First-principles data

r2SCAN+U predicts that Na₂CoSi₄O₁₀ in P-1 has a Co 3d PDOS per atom integrated over occupied states of 7.2, an occupied Co 3d band center relative to the valence band maximum of -2.30 eV, a Si 3p PDOS per atom integrated over occupied states of 0.9, an occupied Si 3p band center relative to the valence band maximum of -5.91 eV, an O 2p PDOS per atom integrated over occupied states of 5.2 and an occupied O 2p band center relative to the valence band maximum of -4.01 eV.
DD-RSH-CAM with spin-orbit coupling predicts that InAl₄N₅ in P2₁ has a calculated Eg^dir − Eg (DD-RSH-CAM) of 0.00 eV.
r2SCAN gives CuZr2S4 in Fd-3m an average Bader volume of Cu of 13.9 Å3, an average Bader volume of Zr of 12.9 Å3 and an average Bader volume of S of 25.3 Å3.
diffusion Monte Carlo on cohesion (with LDA's fixed nodes) gives dolomite CaMg(CO₃)₂ a diffusion Monte Carlo cohesive energy of 5.86 eV/atom.
r2SCAN predicts that Pd₈Se in P-62m has a (ρλ)_max (worst transport axis) of 24.3 ×10⁻¹⁶ Ω m² and a spin polarization P of the electric current of -6 %.
r2SCAN+rVV10 gives ScSe in Cmcm an average Bader volume of Sc of 12.3 Å3 and an average Bader volume of Se of 32.5 Å3.
r2SCAN+rVV10 predicts that K₂Pd₂Tl in R-3m has a potassium electric field gradient (Vzz) of -1.19 ×10²¹ V/m², an asymmetry parameter of the electric field gradient at K of 0.00, a K quadrupolar coupling magnitude of 1.74 MHz, a highest NQR transition frequency for K of 0.868 MHz, a palladium electric field gradient (Vzz) of 5.70 ×10²¹ V/m² and an asymmetry parameter of the electric field gradient at Pd of 0.00.
r2SCAN+rVV10 gives the (001) surface of WBS4 in P1 a depth of the conduction band minimum below the vacuum level in semilocal DFT of 3.62 eV and a surface semi-local DFT ionization potential (IP) of 5.72 eV.
r2SCAN gives Sc₃SeS₂ in Immm a minimum plasma frequency over polarization directions of 3.78 eV, an intermediate principal plasma energy normalized to the largest of 0.88, a solar absorptance of a flat surface of 32 %, a T_vis (daylight, 200 nm thick film) of 0.00 %, a Q_LSP (−ε′/ε″) at 555 nm of 1.27 and a reflectivity at 555 nm of 57 %.
DD-RSH-CAM predicts that a Sn self-interstitial in spinel Sn₃N₄ (remark: further charges may be stable) has a transition level ε(1+/0) measured from the VBM of 1.66 eV and a transition level ε(1+/0) measured down from the CBM of 0.00 eV.
r2SCAN predicts that Mg₃AuSn in Pmma has a position of the reflectivity dip of 740 nm and a dip reflectance of 67 %.
r2SCAN gives Na₂CaPaF₈ in I-4m2 an energy above the hull (EAH) of 15 meV per atom, an atomisation energy per atom of 5.28 eV/atom, a mass density of 4.73 g cm⁻³ and a formation energy with SOC of -3.792 eV/atom.
HSE06 predicts that a vacancy of O next to interstitial H in θ-Al2O3 in C2/m has a pair binding energy ((V_O-Hᵢ)³⁺ from V_O²⁺ + Hᵢ¹⁺, energy released on pairing) of -0.61 eV and a pair binding energy ((V_O-Hᵢ)¹⁻ from V_O⁰ + Hᵢ¹⁻, energy released on pairing) of 0.03 eV.
r2SCAN gives CeZnPN in R-3m an average Bader volume of Ce of 17.6 Å3, an average Bader volume of Zn of 13.3 Å3, an average Bader volume of P of 23.6 Å3 and an average Bader volume of N of 14.4 Å3.
r2SCAN+rVV10 gives C₁₉H₁₄FNO₂ in P-1 a calculated smallest direct band-gap energy Eg,dir of 2.60 eV.
r2SCAN+U gives BiCoPa2O8 in I-4 a Bi 6s PDOS per atom integrated over occupied states of 1.8, an occupied Bi 6s band center relative to the valence band maximum of -7.67 eV, a Bi 6p PDOS per atom integrated over occupied states of 1.1, an occupied Bi 6p band center relative to the valence band maximum of -4.37 eV, a Co 3d PDOS per atom integrated over occupied states of 6.8 and an occupied Co 3d band center relative to the valence band maximum of -4.98 eV.
r2SCAN+rVV10 gives the rock-salt HoAs (100)/orthorhombic TaVO₅ (100) interface (remark: this method failed a lab check: work of separation) an interfacial work of separation of 0.50 J m⁻².
HSE06 predicts that Li₄Y₃PuTe₈ in R-3m has a calculated electronic band gap of 1.35 eV.
r2SCAN gives Zn₂Ru₂O₅ in P1 a magnetization M of 0.03 μB/atom.
r2SCAN predicts that beta-CaB₄O₇ has a mass density of 3.35 g cm⁻³, an energy relative to competing phases of 6 meV per atom and an atomisation energy per atom of 6.69 eV/atom.
r2SCAN with HSE06 band edges predicts that a vacancy on the O sublattice in SrSnO₃ in Imma (8g (0.25, 0.04, 0.25)) (remark: further charges may be stable; The perfect crystal gains by a distortion that a defect or a carrier set off in another calculation, so it is probably unstable at 0 K, and these numbers are for the undistorted form) has a zero-phonon line for hole capture in charge state +1 of 2.70 eV and a mean energy of the phonons coupled to hole capture by a centre of charge +1 of 46 meV.
r2SCAN gives SrRhGe2Si in I4mm a plasma frequency of 4.49 eV, a Fermi-surface rms average of vF of 6.61 ×10⁵ m/s, a product of resistivity and mean free path of 17.1 ×10⁻¹⁶ Ω m², a lowest Drude plasma frequency of 4.19 eV, a maximum plasma frequency of 5.03 eV and a ρ × λ (best axis) of 13.2 ×10⁻¹⁶ Ω m².
r2SCAN gives V6Mo5As in Immm a Fermi-level density of states of 0.59 per eV per atom.
LDA gives BaYS₂F in P4/mmm a formation energy from the elements of -2.82 eV/atom.
SOGGA predicts that Sn substituting for Sb in Ca6NiSb2 in P-62m (1 in 12) has a DOS near EF (about ±0.4 eV) of 0.626 states/eV per atom.
optB86b-vdW predicts that ReB2-type RuB₂ in P6₃/mmc has a formation energy from the elements of -0.27 eV/atom.
r2SCAN predicts that Li₂CaAg in Pnna has a magnetization M of 0.00 μB/atom.
r2SCAN+rVV10 shifted to the HSE06 gap predicts that C₇H₁₂ClNO₆ in P-1 has a long-wavelength refractive index of 1.74, an electronic contribution to the dielectric constant of 3.01, a refractive index n (λ = 589 nm) of 1.78, a static electronic birefringence of 0.373, an optical birefringence at 589 nm of 0.438 and an Abbe no. of 20.
r2SCAN+D3(BJ)-ATM gives a neutral Au interstitial in Zr4AuGa in P4/mcc (24-atom cell) a DOS near EF (about ±0.4 eV) of 0.958 states/eV per atom.
r2SCAN+rVV10 gives Sc₄C₂F₃ in P-3m1 (remark: metallic, and in good metals electrons carry most of the heat) a ratio of bulk to shear moduli (K/G) of 1.66, a speed of longitudinal sound waves of 6.02 km/s, a speed of sound (transverse waves) of 3.48 km/s, an average speed of sound of 3.87 km/s, a Debye temperature TD of 491 K and a κph,min of 1.3 W m-1 K-1.
r2SCAN gives Cu₃Ag₄ in I4/mmm a (ρλ)_max (worst transport axis) of 9.18 ×10⁻¹⁶ Ω m².
r2SCAN gives Ta₃Se₄ in C2/m a shear modulus of elasticity of 60.9 GPa, an E of 152 GPa, a Poisson's ratio ν of 0.25, a mass density of 10.2 g cm⁻³, a bulk modulus of elasticity of 97.4 GPa and a universal anisotropy index (5G_V/GR + KV/KR − 6) of 0.37.